Computed values

CrN₅Nb₃V (R3m) | r2SCAN | volume of the unit cell (hexagonal axes) 304.1 Å³ | number of atoms in the cell 30
Si3Ge3N8 (Pm) | LDA | unit cell volume 157.8 Å³ | number of atoms in the cell 14